rock-salt KCl (space group Fm-3m), on the lattice of TlCl | DFT (PBEsol) | computed minimum direct band gap 4.975 eV; vs measured: unstrained KCl (NaCl type, Fm-3m): band gap = 8.5 eV
rhombohedral Ti2Si5C7 (space group R3m, No. 160), -1.5% (0001) biaxial strain | HSE06 hybrid DFT | computed minimum direct band gap 1.813 eV
trigonal Cs2PdNiH6 (space group P-3m1, No. 164) | OFR2 | computed minimum direct band gap 0.301 eV
InAl2P2Sb (space group Cm) | AM05 | computed minimum direct band gap 1.146 eV